DFT results

- YSeCl (Pmmn): LDA (remark: doubtful) hole mass (harmonic mean over directions) 0.621 m_e
- KLi2SbSe3S (Cm): PBEsol hole mass (harmonic mean over directions) 1.087 m_e, shear modulus (Hill average) 11.94 GPa, Young's modulus (Hill average) 30.69 GPa, highest zone-centre vibration of the computed cell 356.6 cm⁻¹, energy of mixing from KLi2SbSe4 and KLi2SbS4 in the I-42m structure 1.953 meV/atom, Poisson's ratio (Hill average) 0.285
- ordered BiScS₀.₅Te₂.₅ (R3m, No. 160): LDA hole mass (harmonic mean over directions) 0.338 m_e
- Cs2InGaSe4 (C2): PBEsol hole mass (harmonic mean over directions) 1.173 m_e, shear modulus (Hill average) 6.12 GPa, Young's modulus (Hill average) 15.81 GPa, highest zone-centre vibration of the computed cell 259.2 cm⁻¹, energy of mixing from CsGaSe2 and CsInSe2 in the C2/c structure 4.483 meV/atom, Poisson's ratio (Hill average) 0.291
- half-Heusler TiIrAs: TASK hole mass (harmonic mean over directions) 0.378 m_e
- YInSTe (R3m, No. 160): optB88-vdW hole mass (harmonic mean over directions) 0.327 m_e
- Pb₄H₆Cl₁₀Si₄ (P1̄, No. 2): GLLB-SC (remark: doubtful) hole mass (harmonic mean over directions) 6.678 m_e
- RbRhSe₂ (R3̄m, No. 166): r2SCAN hole mass (harmonic mean over directions) 1.123 m_e